tausonite (O3SrTi) was studied in PBEsol, where its average electronic part of the relative permittivity equals 6.358, its n∞ (orientational average) equals 2.521 and its birefringence (ne − no) equals 0.000. Experiment gives it an electronic permittivity of 5.2 (perovskite) and a refractive index of 2.409 (single crystal, at 589 nm). Experiment gives O3SrTi (phase not stated) a size of the birefringence of 0.001 (single crystal, 99% 18O-substituted, ferroelectric, approximate low-temperature maximum, zero field, rotating analyzer).